When MnTa3Te8 in R3m is calculated with r2SCAN+rVV10, the N(E_F) with SOC is 0.53 per eV per atom.

When Ba3Sc2Bi4 in C2/m is calculated with r2SCAN+rVV10, the N(E_F) with SOC is 0.26 per eV per atom.

When Y2Te5 in Cmcm is calculated with r2SCAN+rVV10, the N(E_F) with SOC is 0.16 per eV per atom.

We ran r2SCAN+rVV10 on BiAlSe2 in R-3m and found that its N(E_F) with SOC is 0.14 per eV per atom.

We ran DFT-r2SCAN on Pt3Ga4 in C2/m and found that its N(E_F) with SOC is 0.34 per eV per atom.

We ran DFT-r2SCAN on Ta3Mo13 in Amm2 and found that its N(E_F) with SOC is 0.50 per eV per atom.

We ran DFT-r2SCAN on Zr5Si2Te in I4/mcm and found that its N(E_F) with SOC is 0.65 per eV per atom.

When Hf2ZrPt in P4/mmm is calculated with DFT-r2SCAN, the N(E_F) with SOC is 0.79 per eV per atom and the E_coh (SOC) is 6.26 eV atom⁻¹.

We ran r2SCAN+rVV10 on Y6SnSb2 in P-62m and found that its N(E_F) with SOC is 0.67 per eV per atom.

When NiTh6Cl15 in Im-3m is calculated with r2SCAN+rVV10, the N(E_F) with SOC is 0.22 per eV per atom.

We ran DFT-r2SCAN on Ca4IrGe in C2/c and found that its N(E_F) with SOC is 0.48 per eV per atom.

When Ac2AgAu3 in Pmm2 is calculated with DFT-r2SCAN, the N(E_F) with SOC is 0.56 per eV per atom.